Calculated properties

At the optB88-vdW level, 2H-MoTe2 [P63/mmc] shows a unit cell volume of 159.3 Å³ and a number of atoms in the cell of 6.